Compound	Symmetry	Theory	Magnetization M [μB/atom]
ScSeS	C2/m, monoclinic	r²SCAN+rVV10	0.00